Computed values

| crystal | space group | system | method | result |
|---|---|---|---|---|
| Ca<sub>2</sub>In<sub>6</sub>Mg | P-3m1 | - | r2SCAN | Ca 3d partial density of states at the Fermi level per eV per Ca atom 0.33; In 5s partial density of states at the Fermi level per eV per In atom 0.058; In 5p partial density of states at the Fermi level per eV per In atom 0.33 |
| ScSeS | P-1 | holes | HSE06 + spin-orbit coupling | maximum S²σ/τ at room temperature 15 ×10¹⁰ W/(m K² s); maximum S²σ/τ at 600 K 36 ×10¹⁰ W/(m K² s); maximum S²σ/τ at 900 K 59 ×10¹⁰ W/(m K² s) |